Crystal, Space group, Method, Result
LaYCo4B4, P4/mmm, r²SCAN, EFG V_zz (Co) 1.62 ×10²¹ V/m²; EFG asymmetry (Co) 0.08; magnitude of C_Q(Co) 16.5 MHz; highest ν_NQR(Co) 3.53 MHz
HfZnGaAl, Pmmm, r²SCAN, EFG V_zz (Al) 3.01 ×10²¹ V/m²; EFG asymmetry (Al) 0.30; magnitude of C_Q(Al) 10.7 MHz; highest ν_NQR(Al) 3.14 MHz